First-principles data

Q: What does r2SCAN+rVV10 give for Ba4UN4 [C2/m, monoclinic]?
A: The energy above hull is 0.0 meV/atom, the cohesive energy is 4.87 eV/atom, the states at Fermi level is 0.30 per eV per atom, the unenhanced Sommerfeld coefficient is 6.48 mJ/(mol K²), the density is 5.96 g/cm³ and the formation energy with spin-orbit coupling is -1.105 eV/atom.

Task: estimate the DFT (r2SCAN) result for SrRhGa4 [Pmma, orthorhombic].
Answer: energy above hull 41 meV/atom, cohesive energy 3.66 eV/atom, states at Fermi level 0.26 per eV per atom, unenhanced Sommerfeld coefficient 3.66 mJ/(mol K²) and density 6.71 g/cm³

Task: estimate the DFT (r2SCAN) result for Sc2W3Si4 [Pnma, orthorhombic].
Answer: energy above hull 0.0 meV/atom, cohesive energy 6.23 eV/atom, states at Fermi level 0.30 per eV per atom, unenhanced Sommerfeld coefficient 6.30 mJ/(mol K²), density 8.98 g/cm³ and formation energy with spin-orbit coupling -0.583 eV/atom

Q: What does DFT (r2SCAN) give for LaAg5Al7 [Imm2, orthorhombic]?
A: The energy above hull is 2 meV/atom, the cohesive energy is 3.55 eV/atom, the states at Fermi level is 0.25 per eV per atom, the unenhanced Sommerfeld coefficient is 7.7 mJ/(mol K²) and the density is 6.17 g/cm³.

Task: estimate the DFT (r2SCAN) result for Ba2PdPtZn6 [Fm-3m].
Answer: energy above hull 51 meV/atom, cohesive energy 2.70 eV/atom, states at Fermi level 0.38 per eV per atom, unenhanced Sommerfeld coefficient 9.1 mJ/(mol K²), density 6.88 g/cm³ and formation energy with spin-orbit coupling -0.426 eV/atom

Q: What does DFT (r2SCAN) give for La2Pd3AuSn4 [P-4m2]?
A: The energy above hull is 0.0 meV/atom, the cohesive energy is 4.49 eV/atom, the states at Fermi level is 0.45 per eV per atom, the unenhanced Sommerfeld coefficient is 10.5 mJ/(mol K²), the density is 9.14 g/cm³ and the formation energy with spin-orbit coupling is -0.828 eV/atom.

Task: estimate the DFT (r2SCAN) result for Pd3Ag4 [Immm, orthorhombic].
Answer: energy above hull 6 meV/atom, cohesive energy 3.47 eV/atom, states at Fermi level 0.36 per eV per atom, unenhanced Sommerfeld coefficient 5.88 mJ/(mol K²) and density 11.02 g/cm³

Q: What does r2SCAN+rVV10 give for VSe3 [P21/m, monoclinic]?
A: The energy above hull is 48 meV/atom, the cohesive energy is 3.86 eV/atom, the states at Fermi level is 0.21 per eV per atom, the unenhanced Sommerfeld coefficient is 1.92 mJ/(mol K²) and the density is 5.48 g/cm³.

Task: estimate the DFT (r2SCAN) result for La2MgIn3 [Fmmm, orthorhombic].
Answer: energy above hull 20 meV/atom, cohesive energy 3.39 eV/atom, states at Fermi level 0.61 per eV per atom, unenhanced Sommerfeld coefficient 8.58 mJ/(mol K²) and density 6.31 g/cm³

Q: What does DFT (r2SCAN) give for Rh4In3Al [P4/mmm]?
A: The energy above hull is 16 meV/atom, the cohesive energy is 4.73 eV/atom, the states at Fermi level is 0.28 per eV per atom, the unenhanced Sommerfeld coefficient is 5.28 mJ/(mol K²) and the density is 10.39 g/cm³.

Measurements on TiFe (Pm-3m) find a Sommerfeld coefficient of 0.18 mJ/(mol K²) (CsCl type, annealed) and a density of 6.5 g/cm³ (CsCl type).
Q: What does DFT (r2SCAN) give for B2 TiFe?
A: The energy above hull is 0.0 meV/atom, the cohesive energy is 4.90 eV/atom, the states at Fermi level is 0.19 per eV per atom, the unenhanced Sommerfeld coefficient is 0.88 mJ/(mol K²) and the density is 6.79 g/cm³.

Q: What does DFT (r2SCAN) give for Cu2MnInS4 [I-42m]?
A: The energy above hull is 7 meV/atom, the cohesive energy is 3.83 eV/atom, the states at Fermi level is 0.40 per eV per atom, the unenhanced Sommerfeld coefficient is 7.60 mJ/(mol K²) and the density is 4.39 g/cm³.

Task: estimate the DFT (r2SCAN) result for VW4Si3 [I4/mcm, tetragonal].
Answer: energy above hull 0.0 meV/atom, cohesive energy 6.62 eV/atom, states at Fermi level 0.45 per eV per atom, unenhanced Sommerfeld coefficient 8.48 mJ/(mol K²), density 13 g/cm³ and formation energy with spin-orbit coupling -0.279 eV/atom

Task: estimate the DFT (r2SCAN) result for La6Co2Al [Immm].
Answer: energy above hull 28 meV/atom, cohesive energy 4.20 eV/atom, states at Fermi level 0.88 per eV per atom, unenhanced Sommerfeld coefficient 18.72 mJ/(mol K²) and density 6.37 g/cm³

Q: What does DFT (r2SCAN) give for YCu6O8Cl [Fm-3m, cubic]?
A: The energy above hull is 0.0 meV/atom, the cohesive energy is 4.50 eV/atom, the states at Fermi level is 0.11 per eV per atom, the unenhanced Sommerfeld coefficient is 4.2 mJ/(mol K²) and the density is 5.45 g/cm³.

Q: What does DFT (r2SCAN) give for VRh2Pt [Amm2, orthorhombic]?
A: The energy above hull is 3 meV/atom, the cohesive energy is 5.77 eV/atom, the states at Fermi level is 0.76 per eV per atom, the unenhanced Sommerfeld coefficient is 7.12 mJ/(mol K²), the density is 13.6 g/cm³ and the formation energy with spin-orbit coupling is -0.462 eV/atom.

Task: estimate the DFT (r2SCAN) result for Nb4Cu3 [P6/mmm, hexagonal].
Answer: energy above hull 28 meV/atom, cohesive energy 5.33 eV/atom, states at Fermi level 0.83 per eV per atom, unenhanced Sommerfeld coefficient 13.72 mJ/(mol K²) and density 8.78 g/cm³

Task: estimate the DFT (r2SCAN) result for BaZn2Al [Cmcm, orthorhombic].
Answer: energy above hull 50 meV/atom, cohesive energy 2.37 eV/atom, states at Fermi level 0.49 per eV per atom, unenhanced Sommerfeld coefficient 4.64 mJ/(mol K²) and density 4.98 g/cm³

Task: estimate the DFT (r2SCAN) result for Mg2ZnIn3 [Cm].
Answer: energy above hull 84 meV/atom, cohesive energy 2.05 eV/atom, states at Fermi level 0.34 per eV per atom, unenhanced Sommerfeld coefficient 4.86 mJ/(mol K²) and density 5.69 g/cm³

Task: estimate the DFT (r2SCAN) result for WRh2Ir [Cmcm, orthorhombic].
Answer: energy above hull 3 meV/atom, cohesive energy 6.81 eV/atom, states at Fermi level 0.68 per eV per atom, unenhanced Sommerfeld coefficient 6.44 mJ/(mol K²), density 17.04 g/cm³ and formation energy with spin-orbit coupling -0.312 eV/atom

Q: What does DFT (r2SCAN) give for BaZn2Ga [Amm2]?
A: The energy above hull is 59 meV/atom, the cohesive energy is 2.27 eV/atom, the states at Fermi level is 0.45 per eV per atom, the unenhanced Sommerfeld coefficient is 4.24 mJ/(mol K²) and the density is 5.88 g/cm³.

Q: What does DFT (r2SCAN) give for full-Heusler ScNi2In?
A: The energy above hull is 7 meV/atom, the cohesive energy is 4.39 eV/atom, the states at Fermi level is 0.58 per eV per atom, the unenhanced Sommerfeld coefficient is 5.52 mJ/(mol K²) and the density is 7.65 g/cm³.

Task: estimate the DFT (r2SCAN) result for Sr2Cu3Ge5 [Ibam, orthorhombic].
Answer: energy above hull 35 meV/atom, cohesive energy 3.82 eV/atom, states at Fermi level 0.27 per eV per atom, unenhanced Sommerfeld coefficient 6.4 mJ/(mol K²) and density 6.37 g/cm³

Task: estimate the DFT (r2SCAN) result for LaAu9Ga3 [C2/m].
Answer: energy above hull 35 meV/atom, cohesive energy 3.66 eV/atom, states at Fermi level 0.31 per eV per atom, unenhanced Sommerfeld coefficient 9.6 mJ/(mol K²), density 14.63 g/cm³ and formation energy with spin-orbit coupling -0.335 eV/atom

Task: estimate the DFT (r2SCAN) result for Y2Ni2Sb [P4/mbm, tetragonal].
Answer: energy above hull 141 meV/atom, cohesive energy 4.66 eV/atom, states at Fermi level 0.61 per eV per atom, unenhanced Sommerfeld coefficient 7.25 mJ/(mol K²), density 6.99 g/cm³ and formation energy with spin-orbit coupling -0.640 eV/atom

Q: What does r2SCAN+rVV10 give for BaPtAuBiSb [P21/m, monoclinic]?
A: The energy above hull is 8 meV/atom, the cohesive energy is 4.25 eV/atom, the states at Fermi level is 0.33 per eV per atom, the unenhanced Sommerfeld coefficient is 3.90 mJ/(mol K²), the density is 11 g/cm³ and the formation energy with spin-orbit coupling is -0.710 eV/atom.

Q: What does DFT (r2SCAN) give for Ag2Mn2InS6 [C2/m, monoclinic]?
A: The energy above hull is 54 meV/atom, the cohesive energy is 3.54 eV/atom, the states at Fermi level is 0.29 per eV per atom, the unenhanced Sommerfeld coefficient is 7.5 mJ/(mol K²) and the density is 4.95 g/cm³.

Task: estimate the DFT (r2SCAN) result for Ru4Ir3 [P63/m, hexagonal].
Answer: energy above hull 15 meV/atom, cohesive energy 6.69 eV/atom, states at Fermi level 0.76 per eV per atom, unenhanced Sommerfeld coefficient 12.53 mJ/(mol K²), density 16.87 g/cm³ and formation energy with spin-orbit coupling -0.043 eV/atom

Q: What does DFT (r2SCAN) give for Rh3Be5 [Cmmm, orthorhombic]?
A: The energy above hull is 0.0 meV/atom, the cohesive energy is 5.03 eV/atom, the states at Fermi level is 0.12 per eV per atom, the unenhanced Sommerfeld coefficient is 2.32 mJ/(mol K²) and the density is 7.36 g/cm³.

Q: What does DFT (r2SCAN) give for Ni5B2P [I4/mcm]?
A: The energy above hull is 32 meV/atom, the cohesive energy is 5.24 eV/atom, the states at Fermi level is 0.44 per eV per atom, the unenhanced Sommerfeld coefficient is 8.24 mJ/(mol K²) and the density is 7.80 g/cm³.

Task: estimate the DFT (r2SCAN) result for TiSe [Pnma].
Answer: energy above hull 13 meV/atom, cohesive energy 4.87 eV/atom, states at Fermi level 0.25 per eV per atom, unenhanced Sommerfeld coefficient 1.18 mJ/(mol K²) and density 5.99 g/cm³

Task: estimate the DFT (r2SCAN) result for LaAgZnGa2 [I-4m2].
Answer: energy above hull 16 meV/atom, cohesive energy 3.32 eV/atom, states at Fermi level 0.35 per eV per atom, unenhanced Sommerfeld coefficient 4.15 mJ/(mol K²) and density 7.38 g/cm³